Simulation summary

B2 TaRu (space group Pm-3m) / r2SCAN meta-GGA / unit cell volume (Z = 1): 31.51 Å³
In₂Sn₂S₅ (space group Pmmn, orthorhombic) / r²SCAN+rVV10 / unit cell volume: 437.4 Å³ / number of formula units Z: 2 / volume per atom: 24.30 Å³
Nb5Si (space group Cmmm) / BEEF-vdW / unit cell volume (12 atoms): 207.8 Å³ / volume per atom: 17.32 Å³
CdSn₄Se₅ (space group I4/mmm, tetragonal) / PET-OMat-S (machine-learned potential) / unit cell volume (20 atoms): 542.1 Å³
BiCuCl2F2 (space group C2/c) / r2SCAN meta-GGA / unit cell volume (24 atoms): 497.5 Å³ / volume per atom: 20.73 Å³
LaFeAl₄ (space group Pmma, orthorhombic) / r2SCAN meta-GGA / unit cell volume: 222.1 Å³ / number of formula units Z: 2 / volume per atom: 18.51 Å³
LaY3O4I4 (space group I4mm) / PBE+D3(BJ) / unit cell volume (24 atoms): 575.3 Å³
Cu3TaTe4 (space group P-43m) / HSEsol / unit cell volume: 206.7 Å³ / number of formula units Z: 1
Cu₂HgTe₂ (space group P2₁/c, monoclinic) / r2SCAN meta-GGA / unit cell volume: 247.1 Å³ / number of formula units Z: 2
cubic BaBiO3 (space group Fm-3m) / vdW-DF2 (remark: doubtful) / unit cell volume: 750.3 Å³ / number of atoms in the cell: 40 / volume per atom: 18.76 Å³
Co₂NiSi₆ (space group Immm, orthorhombic) / DFT (PBE) / unit cell volume (Z = 2): 232.5 Å³
CaSnC₂O₆ (space group R3̄, rhombohedral) / SCAN / unit cell volume (hexagonal axes, 30 atoms): 393.6 Å³
MoRe₂C (space group P3m1, trigonal) / r2SCAN meta-GGA / unit cell volume (Z = 1): 50.40 Å³ / volume per atom: 12.60 Å³
FeCoNi (space group I4mm, tetragonal) / DFT (PBEsol) / unit cell volume (Z = 2): 63.87 Å³
Pb7CdTi12O32 (space group Cm) / HSE06+D3 / unit cell volume: 1362 Å³ / number of formula units Z: 2 / volume per atom: 13.10 Å³
Ti₂SnC MAX phase / PBE0 / unit cell volume (8 atoms): 117.2 Å³ / volume per atom: 14.65 Å³
Tl3NbO4 (space group Ama2) / r2SCAN meta-GGA / unit cell volume: 661.4 Å³ / number of atoms in the cell: 32
CaLaAu2 (space group Fm-3m) / r2SCAN meta-GGA / unit cell volume (16 atoms): 403.6 Å³
AgAu3Sb4Te4 (space group Cm) / PET-OMat-S (machine-learned potential) (remark: doubtful: it relaxed to a cell whose proportions differ from the given one's by over 8%) / unit cell volume: 695.1 Å³ / number of formula units Z: 2 / volume per atom: 28.96 Å³
Sr5Al9 (space group R-3m) / r2SCAN meta-GGA / unit cell volume (hexagonal axes): 1060 Å³ / number of formula units Z: 3 / volume per atom: 25.23 Å³
Sr₂CaPd₄Bi₃ (space group P4̄m2, tetragonal) / r²SCAN+rVV10 / unit cell volume (10 atoms): 251.9 Å³ / volume per atom: 25.19 Å³
CsLaFeS₃ (space group P2₁/m, monoclinic) / r²SCAN+rVV10 / unit cell volume (Z = 2): 364.7 Å³
Cs₂MgBr₄ (space group I4/mmm, tetragonal) / r²SCAN+rVV10 / unit cell volume: 502.3 Å³ / number of atoms in the cell: 14
NaSrZn₂Ge₂ (space group P3̄m1, trigonal) / r2SCAN meta-GGA / unit cell volume (Z = 1): 137.6 Å³
Ti₂Au₃Ag (space group P4mm, tetragonal) / DFT (PBEsol) / unit cell volume (Z = 1): 98.60 Å³ / volume per atom: 16.43 Å³
HgClI (space group P21/m) / r²SCAN+rVV10 / unit cell volume: 207.6 Å³ / number of atoms in the cell: 6
Rb₃PaPu₂S₆ (space group C2/m, monoclinic) / r²SCAN+rVV10 / unit cell volume: 680.9 Å³ / number of formula units Z: 2 / volume per atom: 28.37 Å³
Ba₃Bi₂ (space group P3̄m1, trigonal) / DFT (PBEsol) / unit cell volume: 223.1 Å³ / number of atoms in the cell: 5
InBi4Se7 (space group P-3m1) / GFN1-xTB (tight binding) / unit cell volume: 304.7 Å³ / number of atoms in the cell: 12
BaCd₂ (space group P6/mmm, hexagonal) / DFT (PBEsol) / unit cell volume: 92.10 Å³ / number of formula units Z: 1
Rb₃K₃NiO₄ (space group P6₃mc, hexagonal) / PBE+U / unit cell volume: 457.8 Å³ / number of atoms in the cell: 22
Ca2YCr3O8 (space group P4/mmm) / PBE+U / unit cell volume: 174.2 Å³ / number of atoms in the cell: 14